{"compound": "ScAlO3", "space_group": "R3c, #161", "method": "r2SCAN", "hole effective mass (harmonic mean over directions) [m₀]": 1.129, "G_VRH [GPa]": 110.6, "E_VRH [GPa]": 279.1, "C11 [GPa]": 404.5, "C12 [GPa]": 181.9, "experiment": "ScAlO3 (perovskite, Pnma): shear modulus 140 GPa (isotropic aggregate value)"}
{"compound": "C8H4I2O2", "space_group": "C2/c, #15", "method": "rVV10", "remark": "doubtful", "hole effective mass (harmonic mean over directions) [m₀]": 4.218}
{"compound": "C4H7I2NSe2", "space_group": "Cc, #9", "method": "r2SCAN", "remark": "doubtful", "hole effective mass (harmonic mean over directions) [m₀]": 4.861}
{"compound": "HP3-SiS2", "system": "at 3 GPa", "method": "PBEsol", "hole effective mass (harmonic mean over directions) [m₀]": 0.918}
{"compound": "InGa4P5", "space_group": "Imm2, #44", "method": "PBEsol", "hole effective mass (harmonic mean over directions) [m₀]": 0.219, "G_VRH [GPa]": 47.60, "E_VRH [GPa]": 119.2, "Poisson's ratio (Voigt–Reuss–Hill average)": 0.253, "Vickers hardness (empirical model) [GPa]": 7.187}
{"compound": "HgZnS2", "space_group": "P3m1", "method": "PBEsol", "hole effective mass (harmonic mean over directions) [m₀]": 0.172, "G_VRH [GPa]": 22.31, "E_VRH [GPa]": 60.18, "C11 [GPa]": 91.16, "C12 [GPa]": 50.85}
{"compound": "Mg2HgZn2Se5", "space_group": "I-4m2, #119", "method": "r2SCAN", "hole effective mass (harmonic mean over directions) [m₀]": 0.419}
{"compound": "BiSbGe2O7", "space_group": "C2", "method": "r2SCAN", "hole effective mass (harmonic mean over directions) [m₀]": 1.439}
{"compound": "Mn3Mg2STe4", "space_group": "R3m, #160", "method": "r²SCAN+rVV10", "remark": "not the ground state", "hole effective mass (harmonic mean over directions) [m₀]": 0.358, "maximum site-projected spin moment [μB]": 4.612}
{"compound": "Mg2Zn3Se3Te2", "space_group": "R3m, #160", "system": "at 1 GPa", "method": "SOGGA", "hole effective mass (harmonic mean over directions) [m₀]": 0.303}
{"compound": "SrO6Br2", "space_group": "C2/c, #15", "method": "AM05", "hole effective mass (harmonic mean over directions) [m₀]": 2.291}
{"compound": "BaSrTi2O6", "space_group": "R3m, #160", "method": "HISS", "remark": "doubtful", "hole effective mass (harmonic mean over directions) [m₀]": 1.103}
{"compound": "Co4P4Se3S", "space_group": "R3", "method": "r2SCAN", "hole effective mass (harmonic mean over directions) [m₀]": 0.424}
{"compound": "Cu2MnHfS4", "space_group": "I-42m, #121", "system": "+1% biaxial strain in the (010) plane", "method": "r²SCAN+rVV10", "hole effective mass (harmonic mean over directions) [m₀]": 1.457, "maximum site-projected spin moment [μB]": 4.346}
{"compound": "Kr", "space_group": "P63/mmc, #194", "method": "HSE06+D3", "remark": "doubtful", "hole effective mass (harmonic mean over directions) [m₀]": 2.977}
{"compound": "BaMoSe4", "space_group": "I41/a", "method": "r2SCAN", "hole effective mass (harmonic mean over directions) [m₀]": 1.006}